Simulation summary

Within r2SCAN+U, rhombohedral Na7GaCr10O20 (space group R3m) is found to have a cell volume V (hexagonal axes, Z = 6) of 2351 Å³.

orthorhombic LaRhH (space group Cmcm) was studied in r2SCAN+rVV10, where its volume of the conventional unit cell (Z = 4) equals 196.4 Å³.

Within optB88-vdW, tetragonal ScW (space group P4/nmm) is found to have a unit cell volume of 78.46 Å³, a number of atoms in the cell of 4 and a volume per atom of 19.61 Å³.

hexagonal cadmium(II) selenide (space group P6_3/mmc) was studied in optB88-vdW, where its conventional cell volume equals 96.76 Å³, its number of atoms in the cell equals 4 and its volume per atom equals 24.19 Å³.

tetragonal barium disulfide (space group I4/mcm) was studied in r2SCAN+rVV10, where its cell volume V equals 327.1 Å³ and its number of atoms in the cell equals 12.

rhombohedral Sn6B3O9Br2Cl (space group R3) was studied in PBEsol, where its cell volume (hexagonal axes, 63 atoms) equals 1166 Å³ and its volume per atom equals 18.51 Å³.

Within PBEsol, tetragonal ordered Mg0.5Zn0.5Y (space group P4/mmm) is found to have a cell volume V (4 atoms) of 96.86 Å³.

monoclinic NbW4Mo (space group C2/m) was studied in PBEsol, where its conventional cell volume equals 190.5 Å³, its number of formula units Z equals 2 and its volume per atom equals 15.87 Å³.

Within r2SCAN, rhombohedral lanthanum sulfoiodide (space group R-3m) is found to have a unit cell volume (hexagonal axes, Z = 6) of 661.3 Å³ and a volume per atom of 36.74 Å³.

Within r2SCAN+rVV10, Zr(SO4)2 (space group Pnma) is found to have a unit cell volume (44 atoms) of 510.0 Å³.

SbSI (space group P3m1) was studied in r2SCAN+D3(BJ), where its unit cell volume equals 92.53 Å³ and its number of formula units Z equals 1.

cubic MgHg3O4 (space group P-43m) was studied in MACE-MPA-0 (machine-learned potential), where its unit cell volume equals 134.4 Å³ and its number of formula units Z equals 1.

Within r2SCAN, trigonal Zn6P3IBr2 (space group P31m) is found to have a unit cell volume of 297.9 Å³, a number of atoms in the cell of 12 and a volume per atom of 24.83 Å³.

rhombohedral TaMo (space group R-3m) was studied in EAM (force field), where its unit cell volume (hexagonal axes, Z = 12) equals 399.8 Å³.

Within MS2, Sc5Pb3 (space group P63/mcm) is found to have a unit cell volume of 382.6 Å³ and a number of formula units Z of 2.

hexagonal WMoS4 (space group P-6m2) was studied in PBE+D3(BJ), where its cell volume equals 104.0 Å³ and its number of formula units Z equals 1.

Within SevenNet-0 (machine-learned potential), wolframite-type gallium orthoniobate is found to have a unit-cell volume (Z = 2) of 132.5 Å³.

Within PBEsol, tetragonal MnCoPd (space group I4mm) is found to have a volume of the unit cell of 74.80 Å³ and a number of formula units Z of 2.

Mo3Ru4Al (space group Cmmm) was studied in r2SCAN, where its cell volume V (Z = 2) equals 227.9 Å³ and its volume per atom equals 14.24 Å³.

monoclinic Na2BeSiO4 (space group Pc) was studied in PBE+D3(BJ), where its unit cell volume (16 atoms) equals 171.0 Å³.

hexagonal MnGa2Al6 (space group P-62m) was studied in PBEsol, where its conventional cell volume (9 atoms) equals 140.7 Å³.

Within r2SCAN+rVV10+SOC, Sn3Ge3Si2 (space group P3m1) is found to have a conventional cell volume of 209.0 Å³ and a number of formula units Z of 1.

Within r2SCAN+rVV10, tetragonal Sc4Ru3Cl2 (space group I4/mmm) is found to have a cell volume (18 atoms) of 318.2 Å³ and a volume per atom of 17.68 Å³.

orthorhombic AgCuO (space group Cmme) was studied in r2SCAN, where its unit cell volume equals 181.1 Å³, its number of formula units Z equals 4 and its volume per atom equals 15.09 Å³.

monoclinic ScClI2 (space group C2/m) was studied in r2SCAN+D3(BJ), where its unit cell volume equals 573.1 Å³, its number of formula units Z equals 4 and its volume per atom equals 35.82 Å³.

Within PET-MAD-S 1.6+D3(BJ) (machine-learned potential), orthorhombic Sr2SeCl2 (space group Ibam) is found to have a unit cell volume of 688.4 Å³, a number of atoms in the cell of 20 and a volume per atom of 34.42 Å³.

Within PET-OMat-S (machine-learned potential), tetragonal TaPd6In (space group P4/mmm) is found to have a conventional cell volume (Z = 1) of 127.8 Å³.

hexagonal CaCu3Ge2 (space group P6/mmm) was studied in r2SCAN, where its unit-cell volume (6 atoms) equals 97.56 Å³.

wolframite-type MgWO4 (space group P2/c) was studied in r2SCAN+rVV10, where its unit cell volume equals 130.1 Å³, its number of atoms in the cell equals 12 and its volume per atom equals 10.84 Å³.

IrTaO4 (space group I41md) was studied in LDA, where its unit cell volume (24 atoms) equals 263.0 Å³.

V2NiAl2B2 (space group Cmmm) was studied in PBEsol, where its cell volume V equals 147.6 Å³ and its number of formula units Z equals 2.

trigonal ordered Ge0.5Si0.5C (space group P3m1) was studied in MACE-MPA-0 (machine-learned potential), where its unit cell volume equals 91.64 Å³ and its number of atoms in the cell equals 8.